Calculated properties

r2SCAN with HSE06 band edges run on Sr2Bi2O5 [P21/m, No. 11], lead incorporated on the bismuth sublattice (Pb_Bi), site 2e at 0.62 0.25 0.04 (remark: further charges may be stable) finished: transition level above valence band (0/-1) = 1.41 eV, transition level below conduction band (0/-1) = 1.80 eV
PBE0 run on baddeleyite-type HfO2, calcium-lutetium pair (Ca_Hf–Lu_Hf) (remark: the host may rearrange around Ca_Hf–Lu_Hf(-1)) finished: transition level above valence band (-1/-3) = 2.01 eV
r2SCAN with HSE06 band edges run on Li7NbO6 [R3, No. 146], vanadium incorporated on the lithium sublattice, site 9b at 0.01 0.39 0.46 (remark: The perfect crystal gains by a distortion that a defect or a carrier set off in another calculation, so it is probably unstable at 0 K, and these numbers are for the undistorted form) finished: transition level above valence band (+1/0) = 4.16 eV, transition level above valence band (0/-1) = 4.83 eV
HSE06 run on Li8PbO6 [R-3, No. 148], vacancy on the oxygen sublattice (V_O) (remark: further charges may be stable) finished: transition level above valence band (+2/0) = 2.12 eV, transition level below conduction band (+2/0) = 1.96 eV